When RhFe3 in P4/mmm, No. 123 is calculated with r²SCAN, the formation energy from the elements is -0.17 eV/atom.
When a Ba vacancy defect in orthorhombic perovskite TiBaO3 is calculated with r²SCAN with HSE06 band edges (remark: By its imaginary polar vibration the perfect crystal would distort at 0 K, and these numbers are for the undistorted form), the number of unpaired electrons in the +2 charge state is 0.00, the number of unpaired electrons in the +1 charge state is 1, the number of unpaired electrons in the 0 charge state is 0.00 and the number of unpaired electrons in the -2 charge state is 0.00.
When holes in delafossite RhAgO2 is calculated with r²SCAN + SOC (remark: The undoped crystal's own electrons and holes change the coefficient by 10 μV/K or more up to 10¹⁸ per cm³ at 600 K and up to 10¹⁹ at 900 K, and the second set's often at heavier doping and lower temperature too. Those values, of which some even have their sign reversed, hang on the gap, and on giving electrons and holes the same relaxation time. r2SCAN usually makes a gap too narrow. HSE06 gives these bands a gap of 2.12 eV), the S at carrier concentration 1e+18 cm⁻³ and T = 600 K is 716 μV/K, the S at carrier concentration 1e+19 cm⁻³ and T = 600 K is 628 μV/K, the S at carrier concentration 1e+20 cm⁻³ and T = 600 K is 431 μV/K and the S at carrier concentration 1e+21 cm⁻³ and T = 600 K is 235 μV/K.
When Cs3B6H12Se4Br in P63mc is calculated with r²SCAN, the energy above the convex hull is 0.0 meV/atom, the cohesion energy is 3.54 eV/atom and the calculated density is 3.27 g/cm^3.
We ran r²SCAN+U+rVV10 on NbVCl6 in P-31m and found that its basal-plane hole effective mass is 16 m0 and its effective hole mass along the crystallographic c axis is 0.54 m0.
When Sn3AuBa3 in C2/m, No. 12 is calculated with r²SCAN, the calculated electronic band gap is 0.00 eV.
We ran DD-RSH-CAM on interstitial Cd in Cd3BeTe4 in I-42m (remark: further charges may be stable) and found that its double donor level (2+/+) above Ev is 1.35 eV, its double donor level (2+/+) below Ec is 1.07 eV, its donor level (+/0) above Ev is 1.55 eV and its donor level (+/0) below Ec is 0.87 eV.
We ran GGA-PBEsol on AlNiGe in F-43m, No. 216 (uniaxial strain ε = +0.8% along [110]) and found that its calculated electronic band gap is 0.00 eV.
We ran r²SCAN+U on WFe2Ba3O9 in P63mc, No. 186 (at a temperature of 600 K) and found that its heat-carrier mean free path (median) is 10 nm, its v_median of heat-carrying phonons is 2.5 km s⁻¹ and its median heat-carrier lifetime is 3.4 ps.
When Fe2Zn5 in P4/mbm is calculated with r²SCAN, the density of states at the Fermi level is 0.42 per eV per atom.
When Fe9Nb2Y in R-3m, No. 166 is calculated with r²SCAN, the Y 4d contribution to N(EF) in states per eV per Y atom is 0.25, the Nb 4d contribution to N(EF) in states per eV per Nb atom is 1.04 and the Fe 3d contribution to N(EF) in states per eV per Fe atom is 0.40.
When Na3As in P63/mmc, No. 194 is calculated with r²SCAN, the formation energy from the elements is -0.55 eV/atom. In experiments on it, the formation enthalpy is -205.02 kJ/mol (single crystal, 298.15 K).
We ran r²SCAN on RuAg2F6 in C2/m, No. 12 and found that its largest sphere-integrated spin magnetisation is 1.16 μB.
We ran r²SCAN+rVV10 shifted to the HSE06 gap on ScKP2S6 in Fdd2, No. 43 and found that its photon energy hν at the 1 per micron onset of direct absorption is 3.81 eV, its calculated absorption onset relative to the band gap is 0.03 eV, its photon energy hν at the 10 per micron onset of direct absorption is 3.83 eV, its 589 nm absorption coefficient due to k-conserving transitions is 0.00 per μm and its maximum theoretical PV efficiency for a 0.5-micrometer-thick absorber (direct absorption only) is 0.2 %.
When a neutral Sb vacancy defect in HfSb in P213, No. 198 (Sb-rich) is calculated with r²SCAN, the defect formation enthalpy ΔHf is 2.79 eV.
When Zr4CuNi in I422 is calculated with r²SCAN, the density of states N(E) averaged over approximately EF ± 0.2 eV is 1.007 states/eV per atom, the shear modulus (VRH average) is 15.98 GPa, the polycrystalline Young's modulus (Hill) is 45.87 GPa, the elastic stiffness c11 is 154.9 GPa, the elastic stiffness c12 is 120.7 GPa and the elastic stiffness c13 is 95.36 GPa.